Calculated properties

| Formula | Space group | Functional | Energy above the convex hull [meV per atom] | Energy of cohesion [eV/atom] | Mass density [g/cm³] |
|---|---|---|---|---|---|
| orthorhombic Ba3H5Cl | Cmcm, No. 63 | r2SCAN meta-GGA | 30 | 3.14 | 3.98 |